DFT results

- C22H36N2O8S2 [#2]: r2SCAN+rVV10 energy of formation -0.34 eV/atom
- Ti6MnCu4Cd2 [I4/mmm]: r²SCAN energy of formation -0.13 eV/atom
- InKLa4Te4 [#10]: r2SCAN+rVV10 energy of formation -1.53 eV/atom
- tetragonal In2S3: HSE06 energy of formation -0.68 eV/atom; vs expt.: formation enthalpy -82.8 kcal/mol (Knudsen mass spectrometry)
- SnSi5 [P3m1]: MACE-MPA-0 (machine-learned potential) energy of formation 0.10 eV/atom
- AcBr2I [#63]: PBEsol energy of formation -2.11 eV/atom
- In7P2As4Sb [R3m]: r2SCAN+D3(BJ) energy of formation -0.32 eV/atom
- C16H28N2O2Zn [#5]: r2SCAN+D3(BJ) (remark: doubtful: the cell isn't fully relaxed) energy of formation -0.25 eV/atom